Computed values

Task: estimate the DFT (r2SCAN) result for strontium palladium zirconium oxide (Sr2PdZrO6) (space group P21/c).
Answer: energy above hull 0.0 meV/atom, cohesive energy 5.67 eV/atom and density 6.02 g/cm³